{"compound": "Rb2NaInAs2", "space_group": "Ibam", "method": "r2SCAN+rVV10", "electron effective mass along the c axis [mₑ]": 0.15, "electron effective mass along a [mₑ]": 0.16, "me* along b [mₑ]": 0.17}
{"compound": "RhSbS", "space_group": "Pmn21", "method": "PET-MAD-S 1.6 (machine-learned potential)", "softest optical mode frequency at q = 0 (negative if unstable) [1/cm]": 108.9}
{"compound": "AsP2O7", "space_group": "P1", "method": "DFT (r2SCAN)", "per-atom electron population of the occupied O(2p) states": 4.9, "normalized first moment of the occupied O 2p projected density of states about the VBM [eV]": -3.94}
{"compound": "La6BiAs3Te2", "space_group": "P-1", "system": "neutral As vacancy (site 1 of 2), 36-atom cell, from the pure elements", "method": "DFT (PBEsol)", "ΔEf [eV]": 3.84}